Computed values

PBEsol gives Ge$_{2}$In$_{3}$NbO$_{14}$Sr$_{3}$ in P321, no. 150 a ΔE$_{f}$ of -2.27 eV per atom.

r2SCAN+U gives ordered PuI$_{0.5}$Cl$_{1.5}$ in C2/m, no. 12 a ΔE$_{f}$ of -2.05 eV per atom.

PBEsol predicts that intermetallic CaTiIrAl in P4/nmm, no. 129 has a ΔE$_{f}$ of -0.33 eV per atom.

r2SCAN+rVV10 predicts that rubidium sodium thallium iodide (Rb$_{2}$Na$_{3}$TlI$_{6}$) in C2/m, no. 12 has a ΔE$_{f}$ of -1.41 eV per atom.

r2SCAN+rVV10 gives francium silver oxide (FrAg$_{3}$O$_{2}$) in P$\bar{3}$m1, no. 164 a ΔE$_{f}$ of -0.43 eV per atom.

r2SCAN gives cadmium tin zinc selenide (Cd$_{2}$Sn$_{2}$ZnSe$_{5}$) in R3m, no. 160 a ΔE$_{f}$ of -0.52 eV per atom.

RPA@r2SCAN gives tantalum arsenide (TaAs) in P$\bar{6}$2m, no. 189 a ΔE$_{f}$ of 0.03 eV per atom.

r2SCAN+rVV10 gives GeS$_{5}$Sr$_{4}$ in I4, no. 79 a ΔE$_{f}$ of -2.00 eV per atom.

HSE06+D3 gives B2 LuIr in Pm-3m a ΔE$_{f}$ of -1.06 eV per atom. When LuIr (Pm-3m) is measured, the formation enthalpy is -171 kJ/mol (298 K, high temperature calorimetry).

LDA predicts that gold germanide (AuGe$_{4}$) in Ccce, no. 68 has a ΔE$_{f}$ of 0.09 eV per atom.

r2SCAN gives magnesium indium titanium oxide (MgIn$_{2}$TiO$_{6}$) in R3, no. 146 a ΔE$_{f}$ of -2.49 eV per atom.

r2SCAN predicts that Hf$_{3}$N$_{2}$O$_{3}$ in Cm, no. 8 has a ΔE$_{f}$ of -2.97 eV per atom.

r2SCAN predicts that a random mixed crystal of (Al$_{x}$Co$_{1-x}$)$_{2}$O$_{3}$ (x = 0.75) in R$\bar{3}$c, no. 167 has a ΔE$_{f}$ of -2.79 eV per atom.

r2SCAN gives calcium zinc tin nitride (CaZnSnN$_{2}$) in Pbcn, no. 60 a ΔE$_{f}$ of -0.57 eV per atom.

r2SCAN gives intermetallic ZrNiRhGa in I$\bar{4}$m2, no. 119 a ΔE$_{f}$ of -0.69 eV per atom.

r2SCAN predicts that intermetallic TiIr in Pmma, no. 51 has a ΔE$_{f}$ of -0.97 eV per atom.